Calculated properties

r2SCAN meta-GGA predicts that a sheet of MoSeTe has an average in-plane Young's modulus of the sheet of 95.65 N/m.